Au3Y3Sb4 in I-43d, temperature: 600, bands: hse06, carriers: holes, doping: 19 / strained cells' levels (r2SCAN, without spin-orbit coupling) / hole deformation potential Ξh: 0.9 eV
BiCoZr in F-43m / strained cells' levels (r2SCAN, without spin-orbit coupling) / hole deformation potential Ξh: 1.4 eV
Mg2Zn3SeS4 in I-4m2 / strained cells' levels (r2SCAN, without spin-orbit coupling) / hole deformation potential Ξh: 2.1 eV
RhSbTe in P213 / strained cells' levels (r2SCAN, without spin-orbit coupling) / hole deformation potential Ξh: 1.7 eV
Cu3TaTe4 in P-43m, temperature: 600, bands: hse06, carriers: holes, doping: 19 / strained cells' levels (r2SCAN, without spin-orbit coupling) / hole deformation potential Ξh: 1.0 eV
wurtzite cadmium sulfide in P63mc / strained cells' levels (r2SCAN, without spin-orbit coupling) / hole deformation potential Ξh: 1.6 eV
3R-zirconium dichloride in R3m / strained cells' levels (r2SCAN, without spin-orbit coupling) / hole deformation potential Ξh: 0.7 eV